Formula  Space group  Method  Result
Ca4CuAu3  Pmm2, orthorhombic  r2SCAN meta-GGA  field gradient Vzz (Cu) -3.65 ×10²¹ V/m²; field gradient's asymmetry (Cu) 0.81; quadrupole coupling size (Cu) 19.4 MHz; highest NQR line (Cu) 10.7 MHz
Y2Pt4Ge3Si  P-4m2, tetragonal  r2SCAN meta-GGA  field gradient Vzz (Y) 1.33 ×10²¹ V/m²; field gradient's asymmetry (Y) 0.40; field gradient's asymmetry (Si) 0.00